Calculated properties

## O48OsSi23 (No. 12)
r2SCAN0 results
remark: the magnetic order is undecided
total magnetic moment: 2.00 μB/formula unit

## PaS2 (No. 225)
DFT-LDA results
remark: another spin order may be lower
net magnetic moment: 0.86 μB/formula unit

## InSbSn3 (No. 44)
r2SCAN+rVV10 results
magnetic moment: 0.00 μB/formula unit

## Ge2PV6 (No. 189)
r2SCAN meta-GGA results
net magnetic moment: 1.33 μB per formula unit

## F12Mg3MnRb4 (No. 166)
PBE+U results
remark: another spin order may be lower
net magnetic moment: 5.0 μB per formula unit

## FeSc2Ta (No. 99)
r2SCAN meta-GGA results
net moment: 1.5 μB/formula unit

## CuF3 (No. 12)
rSCAN results
remark: other calculations of this phase find no net moment
net magnetic moment: 2.0 μB/formula unit

## L12 Pt3Ti
r2SCAN meta-GGA results
total spin moment: 0.00 μB/formula unit

## Sc2MnPt9 (P4/mmm)
r2SCAN meta-GGA results
magnetic moment per formula unit: 4.79 μB

## O2V (No. 12)
HISS results
total magnetic moment per formula unit: 1.00 μB

## F2InKO2 (No. 131)
r2SCAN meta-GGA results
total spin moment: 0.00 μB per formula unit

## BiCaFeO6Sr (No. 216)
DFT (PBEsol) results
remark: not the ground state
M_tot per f.u.: 2.91 μB

## HgNiMn2Se4 (Pmn21)
r2SCAN meta-GGA results
magnetic moment per formula unit: 8.0 μB

## columbite-type CaNb2O6
DFT (PBEsol) results
total spin moment per formula unit: 0.00 μB

## AlPt2V (No. 123)
r2SCAN meta-GGA results
magnetic moment: 0.00 μB/formula unit

## Br5CsRb2Tl2 (No. 71)
r2SCAN+rVV10 results
magnetic moment: 0.00 μB per formula unit